Simulation summary

RuS2O8 (C2/m, monoclinic) was studied in r2SCAN+rVV10, where its second-order elastic constant C46 equals -2.0 GPa. Fm-3m PbSe(100) covered by Fm-3m TbTe(100) was studied in r2SCAN+rVV10, where its minimum interfacial distance equals 2.95 Å.